DFT results

compound; space group; system; method; remark; surface energy [J/m2]
Ca2Zn3Ge; Pmc21; (110) surface, 11.4 Å film; r2SCAN meta-GGA; doubtful: it includes the strain energy of another functional's geometry; 1.16
PtNi₃; No. 166; (11-20) face, d_slab = 5.2 Å; MACE-MPA-0 (machine-learned potential); -; 2.14